First-principles data

At the DFT-PBEsol level, CrTiHfN3 (space group I4mm, #107) (remark: another spin order may be lower) shows a total spin moment of 2.13 μB per formula unit.

According to DFT (r2SCAN), Sr3Ca4Zn (space group P4/mmm, #123) has a total spin moment of 0.52 μB per formula unit.

At the r2SCAN+rVV10 level, Ra4PtSe3 (space group P4/mmm, #123) shows a total spin moment of 0.00 μB per formula unit.

At the DFT (r2SCAN) level, NaSbP2S6 (space group P2_1, #4) shows a total spin moment of 0.00 μB per formula unit.

At the DFT (r2SCAN) level, SrNiAl4 (space group Cmcm, #63) shows a total spin moment of 0.00 μB per formula unit.

According to DFT (r2SCAN), PtAgC (space group P-1) has a total spin moment of 0.00 μB per formula unit.

According to r2SCAN+rVV10, CuSc2Te2F4 (space group P4/mmm, #123) has a total spin moment of 0.00 μB per formula unit.

At the DFT (r2SCAN) level, PaRhZn (space group P6_3/mmc, #194) shows a total spin moment of 0.00 μB per formula unit.

At the r2SCAN+U level, YMnO2(BO3) (space group Pnna, #52) shows a total spin moment of 0.00 μB per formula unit.

According to DFT (r2SCAN), Sr2CoCr2O6 (space group I4/mmm) (remark: another spin order may be lower) has a total spin moment of 9.97 μB per formula unit.

At the sX-LDA level, CaSc2FeS6 (space group R-3, #148) (remark: another spin order may be lower) shows a total spin moment of 5.97 μB per formula unit.

According to DFT (r2SCAN), Nd6U12Pt23 (space group P-3, #147) (remark: 4f moments left out) has a total spin moment of 31.66 μB per formula unit.